## K<sub>4</sub>MnO<sub>4</sub> (P-1)
r2SCAN+U results
cell volume V (Z = 2): 327.1 Å³

## CoICl (Pna21)
r2SCAN+rVV10 results
unit cell volume: 359.2 Å³
number of atoms in the cell: 12

## LiInGeF6 (P312)
r2SCAN results
unit cell volume (Z = 1): 136.3 Å³
volume per atom: 15.15 Å³

## BaMg<sub>2</sub>N<sub>4</sub>Sc<sub>2</sub> (C2/m)
r2SCAN results
unit cell volume (18 atoms): 262.3 Å³
volume per atom: 14.57 Å³

## Br<sub>5</sub>RbTl<sub>2</sub>Zn (I4/mcm)
r2SCAN+rVV10 results
volume of the conventional unit cell (36 atoms): 1135 Å³
volume per atom: 31.52 Å³

## CoNiSi2 (Pmc21)
HSE06 results
volume of the conventional unit cell (8 atoms): 92.56 Å³

## As<sub>3</sub>La<sub>2</sub>Ni<sub>4</sub>P (P-4m2)
r2SCAN results
conventional cell volume: 166.5 Å³
number of formula units Z: 1

## Bi<sub>2</sub>Eu<sub>3</sub> (P-3m1)
HSE12s results
unit cell volume (Z = 1): 199.7 Å³
volume per atom: 39.94 Å³

## PS<sub>2</sub> (C2/m)
r2SCAN+D3(BJ) results
unit cell volume: 228.7 Å³
number of atoms in the cell: 12

## MnO<sub>2</sub> (Pbcn)
r2SCAN+U results
volume of the unit cell: 109.4 Å³
number of formula units Z: 4

## F<sub>6</sub>RuTi (R-3)
r2SCAN+rVV10 results
conventional cell volume (hexagonal axes): 295.7 Å³
number of formula units Z: 3
volume per atom: 12.32 Å³

## SnC (P-3m1)
r2SCAN+rVV10 results
unit cell volume: 276.8 Å³
number of atoms in the cell: 12
volume per atom: 23.07 Å³